When TbCu3Te3 [R-3] is calculated with r2SCAN, the unit cell volume (hexagonal axes) is 1004 Å³ and the number of atoms in the cell is 42. When CdBe3Te4 [I-42m] is calculated with r2SCAN+rVV10, the unit cell volume is 401.4 Å³, the number of formula units Z is 2 and the volume per atom is 25.09 Å³. When AgAl3 [Pm-3m, cubic] is calculated with PBE, the unit cell volume is 67.79 Å³, the number of atoms in the cell is 4 and the volume per atom is 16.95 Å³. When layered perovskite Li2SrTa2O7 [I4/mmm, tetragonal] is calculated with PBEsol, the unit cell volume is 283.1 Å³ and the number of formula units Z is 2. When LiAlSe2O8 [C2/m, monoclinic] is calculated with MS-PBEl, the unit cell volume is 306.6 Å³, the number of formula units Z is 2 and the volume per atom is 12.77 Å³. When Ta5AgIn4 [P4/mmm, tetragonal] is calculated with PET-OMat-S (machine-learned potential), the unit cell volume is 192.8 Å³ and the number of atoms in the cell is 10. We ran r2SCAN on SrIn5 [P6/mmm, hexagonal] and found that its unit cell volume is 166.4 Å³ and its number of formula units Z is 1. When CsKCl2 [P4/mmm, tetragonal] is calculated with PET-OMAD-S (machine-learned potential), the unit cell volume is 146.6 Å³ and the number of formula units Z is 1. When CsLaCuCl5 [C2/c, monoclinic] is calculated with r2SCAN+rVV10, the unit cell volume is 1031 Å³ and the number of formula units Z is 4. When RbLiCd2Cl6 [C2/c, monoclinic] is calculated with r2SCAN+rVV10, the unit cell volume (40 atoms) is 1172 Å³. When LuMgHfN3 [Imm2, orthorhombic] is calculated with r2SCAN, the unit cell volume is 143.2 Å³ and the number of formula units Z is 2. When tantalum diselenide (TaSe2) [P-6m2, hexagonal] is calculated with r2SCAN+D3(BJ), the unit cell volume (Z = 4) is 265.0 Å³. When Cs2YbCl4 [I4/mmm, tetragonal] is calculated with PBEsol, the unit cell volume (14 atoms) is 481.1 Å³. We ran r2SCAN on palladium metaarsenate (PdAs2O6) [P-31m, trigonal] and found that its unit cell volume is 95.13 Å³, its number of formula units Z is 1 and its volume per atom is 10.57 Å³. We ran r2SCAN+rVV10 on Cs2Ca3I8 [C2/m, monoclinic] and found that its unit cell volume is 1280 Å³ and its number of formula units Z is 2. When HgZnSe2 [P3m1, trigonal] is calculated with PET-OMat-S (machine-learned potential), the unit cell volume is 325.4 Å³, the number of formula units Z is 3 and the volume per atom is 27.12 Å³.